Computed values

Calculations on Ca₃Ga₄Al₄ (space group Immm) with r2SCAN meta-GGA yield an avg. Bader charge (Ca) of 1.33 e, an avg. Bader charge (Ga) of -1.62 e and an avg. Bader charge (Al) of 0.62 e.

Calculations on the V 2p core level of B19 VPt (reference: vanadium, in space group 229) with r2SCAN meta-GGA yield an electron binding energy with the Fermi level taken as zero of 512.25 eV, a XPS binding energy shift of 0.15 eV, an initial-state CLS of 0.55 eV and a final-state contribution to the core-level shift of -0.40 eV.

With r2SCAN and r2SCAN+rVV10, we obtain for SrCaTeSe (space group R3m) an ordinary index of refraction no (E ⊥ c) of 2.317 and a n (E ∥ c) of 2.306.

With HSE06 + SOC, we obtain for conduction electrons in Cu₂InBS₄ (space group I4̄) a peak relaxation-time-normalized power factor at room temperature of 2.9 ×10¹⁰ W/(m K² s), a peak relaxation-time-normalized power factor at 600 K of 9.3 ×10¹⁰ W/(m K² s) and a peak relaxation-time-normalized power factor at 900 K of 17 ×10¹⁰ W/(m K² s).

Calculations on TaPt₁₂Sn₃ (space group R3̄m) with r2SCAN meta-GGA yield a net spin moment of 0.00 μB/atom.

Calculations on C₂₄H₂₈Nd₂O₂₆ (space group P1̄) with r2SCAN+rVV10 yield an average Bader volume of Nd of 15.8 Å^3, an average Bader volume of H of 2.7 Å^3, an average Bader volume of C of 7.9 Å^3 and an average Bader volume of O of 16.4 Å^3.

With r2SCAN+rVV10 shifted to the HSE06 gap, we obtain for Tl₂CuBr₄ (space group P4/mmm) a refractive index n (λ → ∞) of 2.17, a high-frequency dielectric constant of 4.69, a refractive index at 589 nm of 1.59, a long-wavelength birefringence of 0.271, a Δn at 589 nm of 0.642 and a direct absorption edge (α = 1 μm⁻¹) of 1.84 eV.

Calculations on Nb6MnGa2 (space group P-62m) with r2SCAN meta-GGA yield an average interband dielectric loss factor ε″ over the 800–2500 nm band of 49.

Calculations on Sr₂ScRuO₆ (space group C2/m) with PBEsol+DMFT (remark: not the ground state) yield a largest persistent d-electron local moment in the paramagnet of 2.344 Bohr magnetons and a maximum instantaneous local moment of a d shell of 2.661 Bohr magnetons.

With r2SCAN meta-GGA, we obtain for CaNi₂Al₉ (space group P6/mmm) a plasma frequency ωp of 4.36 eV, an RMS Fermi velocity of 6.32 ×10⁵ m/s, a λ × ρ0 of 17.7 ×10⁻¹⁶ Ω m², a smallest intraband plasma frequency of 4.02 eV, a maximum plasma frequency of 4.98 eV and an electrical resistivity times electron mean free path (ρ·λ) for transport along the best axis of 14.6 ×10⁻¹⁶ Ω m².

Calculations on Zr₂RuCo₃ (space group R3̄m) with HSE06 hybrid DFT (remark: doubtful: the cells may be in different spin or electronic states, so their differences needn't come from the stated change) yield a ΔEf of 0.08 eV per atom.

With r2SCAN meta-GGA, we obtain for Sr₃CuIn₃ (space group C2/m) a copper electric field gradient (Vzz) of -4.21 ×10²¹ V/m², a copper electric field gradient (EFG) asymmetry parameter of 0.26, an abs(CQ) for Cu of 22.4 MHz and a highest Cu NQR frequency of 11.3 MHz.

With r2SCAN meta-GGA, we obtain for Ba₂MoO₅ (space group Pna2₁) a mean CLTE (100 K) of 12.1 10⁻⁶/K, a mean CLTE (200 K) of 14.8 10⁻⁶/K, a mean CLTE (300 K) of 15.6 10⁻⁶/K, a mean CLTE (400 K) of 15.9 10⁻⁶/K, a mean CLTE (500 K) of 16.1 10⁻⁶/K and a mean CLTE (700 K) of 16.3 10⁻⁶/K.

Calculations on F-43m SiGe(110) on Pnma ThS2(100) with r2SCAN+rVV10 yield an interface separation energy of 1.02 J m-2 and a minimum distance across the interface d_min of 2.12 Å.

With r2SCAN+rVV10, we obtain for PdTi₂S₆ (space group P1̄) (evaluated at temperature T = 600 K) a phonon frequency below which 50% of the heat is carried for a grain size of 100 nm of 81 cm^-1 and a phonon frequency below which 90% of the heat is carried for a grain size of 100 nm of 218 cm^-1.

With RPBE, we obtain for a Ni₃Pd₂Ag(001) slab (space group P1̄) (remark: on the first side of (001), next to Ag and Pd) a dissociative adsorption barrier of gas-phase O₂ (RPBE) of 0.68 eV, an activation barrier Ea for O₂(ads) dissociation calculated with the RPBE functional of 1.12 eV and a RPBE transition-state energy for O₂ dissociation of 0.68 eV.

With r2SCAN meta-GGA, we obtain for NiPdZn4 (space group C2/m) a C11 of 188 GPa, a C12 of 138 GPa, a C13 of 93.2 GPa, a C22 of 163 GPa, a C23 of 124 GPa and a C33 of 202 GPa.

Calculations on MoPt₃ (space group Pmmn) with r2SCAN meta-GGA yield an average volume per atom of 15.2 Å³/atom.

With r2SCAN with HSE06 band edges, we obtain for a VNi₂/diamond (110) stack (remark: this method failed its lab check) an electron injection barrier of 4.11 eV and a hole injection barrier of 1.18 eV.

With DFT (PBEsol), we obtain for Ca₇Au(O₂)₈ (space group P1) a bulk modulus K of 92 GPa.

With r2SCAN meta-GGA, we obtain for Fe₂Ga₅Ge (space group P1̄) a net spin moment of 0.00 μB/atom.

With r2SCAN meta-GGA, we obtain for ScNi₂Ag (space group P4/mmm) a ΔEf of -0.23 eV per atom.

Calculations on CaIn2HfO6 (space group R3) with r2SCAN meta-GGA yield a C11 of 271 GPa, a C12 of 143 GPa, a C13 of 104 GPa, a C33 of 210 GPa, a C44 of 62.1 GPa and a C14 of 7.8 GPa.

With HSE06 hybrid DFT, we obtain for CaPd₂Sb₂ (space group I4/mmm) a calculated Eg of 0.00 eV.

Calculations on CaAcOsO₆ (space group P312) with HSE06 hybrid DFT yield a calculated Eg of 0.75 eV.

Calculations on NiIr (space group Pmmn) with r2SCAN meta-GGA yield a C11 of 506 GPa, a C12 of 154 GPa, a C13 of 181 GPa, a C22 of 489 GPa, a C23 of 165 GPa and a C33 of 472 GPa.

Calculations on V₆AuSb (space group Pm3̄) with r2SCAN meta-GGA yield an unscreened free-carrier plasma energy ħω_p of 1.29 eV, a lowest bulk plasmon energy of 17.65 eV, a solar absorptance αs (opaque) of 41 %, a luminous transmittance of a 10 nm thick film of 15 % and an average interband dielectric loss factor ε″ over the 800–2500 nm band of 43.

With r2SCAN meta-GGA, we obtain for GaCr₂V₂Se₈ (space group Imm2) a spin polarization P of the electric current of 86 %.

Calculations on CsRbGeO₂Se (space group C2/m) with r2SCAN+rVV10 yield an electron band mass of 0.41 m_e.

Calculations on cubic Laves phase EuPt₂ with r2SCAN meta-GGA yield a G of 62.4 GPa, a Young's modulus of elasticity of 164 GPa, a Poisson's coefficient ν of 0.31, a ρ_calc of 15.5 g/cm³, a modulus of hydrostatic compression of 146 GPa and an A^U of 0.15.

Calculations on GaSbSe₃ (space group P2₁/c) (spin polarisation off) with r2SCAN+rVV10 yield an average volume per atom of 27.4 Å³/atom.

Calculations on CdZnGe₂P₄ (space group I4̄) with r2SCAN meta-GGA yield a ΔEf of -0.22 eV per atom.